[r2SCAN, quasi-harmonic to first order, at constant pressure, with the electrons' part, if any] CdAl2S4 in Imma: heat capacity at constant pressure at 300 K by r2SCAN = 151.2 J/(mol K)